DFT results

compound	space group	method	remark	result
Ba5Nb2O10	C2	BEEF-vdW	-	conventional cell volume (34 atoms) 591.6 Å³
Mg1 Mo1 O6 Ra2	P3̄m1, #164	r²SCAN+rVV10	-	conventional cell volume (Z = 1) 152.8 Å³
ordered Ta₀.₅Nb₀.₅WS₂Se₂	P6̄m2, #187	LDA	-	conventional cell volume (12 atoms) 227.1 Å³; volume per atom 18.92 Å³
Ga6 V2 Zr3	Pmmn, #59	r2SCAN	-	conventional cell volume (Z = 2) 376.9 Å³
As4 La1 Sc3	Cmmm, #65	MACE-MPA-0 (machine-learned potential)	-	conventional cell volume 366.5 Å³; number of atoms in the cell 16
Ga2 Ir1	Immm, #71	r2SCAN	-	conventional cell volume 85.73 Å³; number of formula units Z 2
Cd7S5SeTe	R3m	PBEsol	-	conventional cell volume (hexagonal axes, Z = 3) 888.1 Å³
Mg1 Os1 Pt1 Ti1	F4̄3m, #216	PBE	-	conventional cell volume (16 atoms) 242.7 Å³
Au2 K2 Te4 Th1	C2/m, #12	PET-MAD-S 1.6 (machine-learned potential)	-	conventional cell volume 636.9 Å³; number of atoms in the cell 18
Bi₂Ti₂O₇ (bismuth pyrotitanate)	Ima2, #46	r2SCAN	-	conventional cell volume (Z = 4) 572.9 Å³
V (vanadium)	Pm3̄n, #223	PBEsol	-	conventional cell volume 105.7 Å³; number of atoms in the cell 8; volume per atom 13.21 Å³
In2B3P5	Imm2	PBEsol	-	conventional cell volume (20 atoms) 313.6 Å³
Al1 Ga2 In1 O6	Cm, #8	r2SCAN	-	conventional cell volume 220.8 Å³; number of formula units Z 2
MgCdSeTe	Cc	r2SCAN	-	conventional cell volume 493.0 Å³; number of formula units Z 4
Al3 Au1 La3	C2/m, #12	r2SCAN	-	conventional cell volume (28 atoms) 753.8 Å³
BaYO(BO3)	P-62m	r2SCAN	-	conventional cell volume (Z = 3) 309.3 Å³
Ag2 Al1 Sb1 Se4	Cmme, #67	PBEsol	-	conventional cell volume 682.8 Å³; number of formula units Z 4; volume per atom 21.34 Å³
O1 Sn2 Zr6	P3̄m1, #164	PBEsol	-	conventional cell volume (Z = 1) 174.6 Å³; volume per atom 19.40 Å³
Ni4HCl	P2/m	PBE	-	conventional cell volume 74.00 Å³; number of atoms in the cell 6
F28 H8 K10 N2 Na1 Rh1 Zn6	P1, #1	r²SCAN+rVV10	-	conventional cell volume (56 atoms) 703.4 Å³
Cd1 Rb2 Sb2 Sr1	P4̄m2, #115	PBEsol	-	conventional cell volume 226.4 Å³; number of formula units Z 1; volume per atom 37.73 Å³
Ba2ZrTiO6	Pmm2	SevenNet-l3i5 (machine-learned potential)	-	conventional cell volume 144.8 Å³; number of formula units Z 1
TiTaNb2	Fm-3m	PET-OMAD-S (machine-learned potential)	-	conventional cell volume 275.8 Å³; number of atoms in the cell 16; volume per atom 17.24 Å³
GaAl2N2P	P3m1	r²SCAN+D3(BJ)	-	conventional cell volume (Z = 1) 81.16 Å³
Hg3Ta2O2F8	P21/c	r²SCAN+rVV10	-	conventional cell volume 509.4 Å³; number of atoms in the cell 30
Ba2 Hf1 O6 Ti1	Fm3̄m, #225	HSE06	-	conventional cell volume 540.4 Å³; number of formula units Z 4; volume per atom 13.51 Å³
Nb5 Pt3	C2, #5	r2SCAN	-	conventional cell volume 541.4 Å³; number of atoms in the cell 32; volume per atom 16.92 Å³
Pb2SnSTe2	P-3m1	PBEsol	-	conventional cell volume (Z = 1) 179.6 Å³; volume per atom 29.93 Å³
ordered Sn₀.₅Si₀.₅O₂	I4̄, #82	MACE-MPA-0+D3(BJ) (machine-learned potential)	-	conventional cell volume 213.1 Å³; number of atoms in the cell 12; volume per atom 17.76 Å³
ordered Ba₀.₇₅Sr₀.₂₅Si₂	P3̄m1, #164	LDA	-	conventional cell volume 286.0 Å³; number of atoms in the cell 12
Mn1 Pt1 Te4	P2/m, #10	rVV10	not the ground state	conventional cell volume (6 atoms) 160.8 Å³
CeZr2GeO8	I-42m	r2SCAN	-	conventional cell volume (24 atoms) 282.7 Å³